1. NiB4 in Cm, No. 8: r2SCAN energy above the convex hull 112 meV per atom, atomization energy per atom 5.87 eV per atom, density of states at the Fermi level 0.19 per eV per atom, γ_band 2.30 mJ/(mol K²), ρ 4.49 g/cc
2. MgNi6As4 in P-6m2, No. 187: PBEsol+DMFT electronic specific heat coefficient 16.02 mJ/(mol K²)